DFT results

r2SCAN+rVV10 run on PaCsTe2 (space group R-3m) finished: ΔE_hull = 26 meV per atom, E_coh = 4.32 eV/atom, Fermi-level density of states = 0.41 per eV per atom, γ_band = 3.84 mJ/(mol K²), theoretical density = 6.58 g/cm3, formation energy with SOC = -1.144 eV/atom
r²SCAN run on SnPt2Ni8 (space group C2/m) finished: ΔE_hull = 70 meV per atom, E_coh = 4.79 eV/atom, Fermi-level density of states = 1.13 per eV per atom, γ_band = 29.3 mJ/(mol K²), theoretical density = 12.07 g/cm3, formation energy with SOC = -0.072 eV/atom
r²SCAN run on Bi2Ni3S2 (space group R-3m) finished: ΔE_hull = 57 meV per atom, E_coh = 3.75 eV/atom, Fermi-level density of states = 0.41 per eV per atom, γ_band = 6.79 mJ/(mol K²), theoretical density = 8.68 g/cm3, formation energy with SOC = -0.230 eV/atom; vs lab value: Bi2Ni3S2 (parkerite, Pmc21): density = 8.4 g/cm³
r²SCAN run on Ca4Cu3Al (space group Pmm2) finished: ΔE_hull = 55 meV per atom, E_coh = 3.07 eV/atom, Fermi-level density of states = 0.62 per eV per atom, γ_band = 11.60 mJ/(mol K²), theoretical density = 3.15 g/cm3
r2SCAN+rVV10 run on ZrAg3Br8 (space group R-3m) finished: ΔE_hull = 27 meV per atom, E_coh = 3.14 eV/atom, Fermi-level density of states = 0.56 per eV per atom, γ_band = 15.8 mJ/(mol K²), theoretical density = 5.14 g/cm3
r²SCAN run on Nb5SiAs2 (space group I4/mcm) finished: ΔE_hull = 7 meV per atom, E_coh = 6.01 eV/atom, Fermi-level density of states = 0.46 per eV per atom, γ_band = 8.64 mJ/(mol K²), theoretical density = 8.20 g/cm3
r²SCAN run on Mg5Au2Ga (space group Pbam) finished: ΔE_hull = 39 meV per atom, E_coh = 2.67 eV/atom, Fermi-level density of states = 0.24 per eV per atom, γ_band = 4.56 mJ/(mol K²), theoretical density = 6.56 g/cm3, formation energy with SOC = -0.396 eV/atom
r2SCAN+rVV10 run on Nb2AgS4 (space group P3m1) finished: ΔE_hull = 12 meV per atom, E_coh = 5.21 eV/atom, Fermi-level density of states = 0.39 per eV per atom, γ_band = 6.44 mJ/(mol K²), theoretical density = 5.32 g/cm3